Simulation summary

## cubic Ba₂CaTeO₆(110) slab (Fm3̄m, No. 225), 11.8 Å thick layer
BLYP results
surface electron affinity: 2.7 eV